r2SCAN gives LiAgPu₂S₄ (P2/m, #10) a ΔE_hull of 23 meV per atom, an energy of cohesion of 4.48 eV atom⁻¹, a density ρ of 6.96 g/cc and a SOC-corrected formation energy of -1.618 eV atom⁻¹.
r2SCAN+rVV10 predicts that Sr2LaPaS6 (R3) has a ΔE_hull of 65 meV per atom, an energy of cohesion of 5.56 eV atom⁻¹, a density ρ of 4.30 g/cc and a SOC-corrected formation energy of -2.224 eV atom⁻¹.
r2SCAN predicts that Sr₆Pt(CN₂)₂N₃ (P2₁2₁2, #18) has a ΔE_hull of 0.0 meV per atom, an energy of cohesion of 4.96 eV atom⁻¹, a density ρ of 4.98 g/cc and a SOC-corrected formation energy of -0.879 eV atom⁻¹.
r2SCAN+rVV10 predicts that CeSc2Br6 (C2/m) has a ΔE_hull of 68 meV per atom, an energy of cohesion of 4.21 eV atom⁻¹ and a density ρ of 4.58 g/cc.
r2SCAN+U+rVV10 predicts that MnNpBr₅ (C2/c, #15) has a ΔE_hull of 138 meV per atom, a density ρ of 4.58 g/cc and a SOC-corrected formation energy of -1.480 eV atom⁻¹.
r2SCAN gives CuAmW₂O₈ (P1̄, #2) a ΔE_hull of 7 meV per atom, an energy of cohesion of 6.07 eV atom⁻¹, a density ρ of 8.44 g/cc and a SOC-corrected formation energy of -2.338 eV atom⁻¹.
r2SCAN+rVV10 gives Cs10PdP4S16 (P42/mmc) a ΔE_hull of 0.0 meV per atom, an energy of cohesion of 3.59 eV atom⁻¹ and a density ρ of 3.48 g/cc.
r2SCAN+rVV10 predicts that C₁₅H₁₅CuNO₅ (P2₁, #4) has a ΔE_hull of 181 meV per atom, an energy of cohesion of 5.01 eV atom⁻¹ and a density ρ of 1.74 g/cc.
r2SCAN+rVV10 gives TlBa₂LaSe₄ (P2/m, #10) a ΔE_hull of 56 meV per atom, an energy of cohesion of 4.70 eV atom⁻¹, a density ρ of 5.80 g/cc and a SOC-corrected formation energy of -1.949 eV atom⁻¹.
r2SCAN+rVV10 gives CsRb₃Np₂S₆ (C2/m, #12) a ΔE_hull of 44 meV per atom, an energy of cohesion of 4.31 eV atom⁻¹, a density ρ of 4.77 g/cc and a SOC-corrected formation energy of -1.675 eV atom⁻¹.
r2SCAN+rVV10 gives C₁₆H₁₇ClN₄OS (P1̄, #2) a ΔE_hull of 247 meV per atom, an energy of cohesion of 4.82 eV atom⁻¹ and a density ρ of 1.41 g/cc.
r2SCAN+rVV10 gives C₂₈H₂₄HgN₂O₂S₂ (P1̄, #2) a ΔE_hull of 176 meV per atom, an energy of cohesion of 5.06 eV atom⁻¹, a density ρ of 1.88 g/cc and a SOC-corrected formation energy of -0.077 eV atom⁻¹.